At the DFT-r2SCAN level, TiV2B4 (Immm) shows a bare plasma frequency ω_pl of 3.26 eV, an RMS Fermi velocity of 4.65 ×10⁵ m/s, a product of resistivity and mean free path of 23.1 ×10⁻¹⁶ Ω m², a ħω_p,min of 3.10 eV, a ħω_p (max) of 3.42 eV and a ρ_0λ along the best axis of 20.3 ×10⁻¹⁶ Ω m².

At the DFT-r2SCAN level, Mg3PdAu2Ga3 (P-62m) shows a compression modulus of 90 GPa.

At the HSE06 with spin–orbit coupling level, valence-band holes in InF3 (Pm-3m) shows a S (600 K, doping 1e+18 cm⁻³) of 761 μV/K, a S (600 K, doping 1e+19 cm⁻³) of 563 μV/K and a S (600 K, doping 1e+20 cm⁻³) of 365 μV/K.

At the AMSET (on HSE06's bands) level, RbAgZrS3 (P21/m) shows an electron mobility in the photodiode of 13.1 cm²/Vs and a hole mobility in the photodiode of 10.4 cm²/Vs.

At the MS1 level, a W dopant on a Sc site (9-fold site) in Sc6Ru5Sn (C2/m) (1 in 12) (remark: doubtful: it includes the strain energy of another functional's geometry) shows a substitutional energy of 1.17 eV.

According to DFT-r2SCAN, a dilute Ni solute in Nb3VS6 (P6322) (remark: it replaces V) has a solution energy E_sol at solute saturation of -0.09 eV, a solute-induced volume change of -1.6 Å³ per solute atom and a magnetic moment m of the solute of 1.3 μB.

At the r²SCAN+rVV10 and r²SCAN level, C9H20Br5N (I-4) shows an elastic modulus c16 of 0.7 GPa.

According to r²SCAN+rVV10 and r²SCAN, C3H4KN7O (P21) has a Fröhlich coupling constant α for electrons of 7.23 and a mean polar LO phonon energy of 35 meV.

According to DFT-r2SCAN, TbNi4Cd (F-43m) has a Tb 5d projected DOS at the Fermi level (states/eV per Tb atom) of 0.16, a Ni 3d projected DOS at the Fermi level (states/eV per Ni atom) of 0.59 and a Cd 4d projected DOS at the Fermi level (states/eV per Cd atom) of 0.004.

According to DFT-r2SCAN, Mg2BN2Br (C2/c) has an average frequency weighted by the Mg partial VDOS of 275 cm⁻¹, an average frequency weighted by the B partial VDOS of 778 cm⁻¹, an average frequency weighted by the N partial VDOS of 592 cm⁻¹ and an average frequency weighted by the Br partial VDOS of 100 cm⁻¹.

At the r²SCAN with HSE06 band edges level, a Fe dopant on a Ge site in CaGeSiO5 (C2/c) (remark: further charges may be stable) shows an emission FWHM at 300 K for electron capture in charge state 0 of 0.77 eV.

At the r²SCAN+rVV10 level, Cr(110) on GaPO4(01−12) (berlinite structure) (remark: this method failed a lab check: a work of adhesion's change between two substrates) shows a reversible work per unit area to separate the interface into two free surfaces of 2.12 J m-2, a work of adhesion W_ad (at most 2γ_metal) of 2.12 J m-2 and a wetting angle of 109 deg.

At the DFT-r2SCAN level, MgTi2O2(PO4)2 (P21/c) shows an average volume per atom of 11.6 Å³ per atom.

At the r²SCAN+rVV10 level, PtS(112) with an AlGaN2(010) [wurtzite (10-10)] overlayer, fit 2 shows a work per unit area to separate the interface into two free surfaces of 1.69 J m-2, a shortest film–substrate distance of 2.11 Å and an interface dipole barrier of -0.698 eV.

At the r²SCAN with HSE06 band edges level, ScPt on GaN(000-1) (remark: this method failed its lab check) shows a Φ_Bn of 0.74 eV and a Φ_Bp of 2.41 eV.

At the DFT-PBEsol level, Cs5AuCl4 (I4/mmm) shows a heat of formation of -1.64 eV per atom.